Crystal  Space group  Functional  Remark  Total spin moment [μB/formula unit]
RbMnBi  P4/nmm  GGA-PBE  -  0.00
Y2Zr3N6  C2/m  r²SCAN  -  0.00
Hf32C31  Pm-3m  r²SCAN  -  0.00
Bi2O3(SeO4)  P2_1  r²SCAN  the magnetic order is undecided  0.5
stannite-type CuZn2GaS4  -  r2SCAN+rVV10  -  0.00
Sr4BiMoH4  Cmmm  HISS  another spin order may be lower  5.02
La12Sc7Ga12SbO48  R-3  r²SCAN  -  0.00
Ca3Ni3In  Pnma  GGA-PBE  -  0.00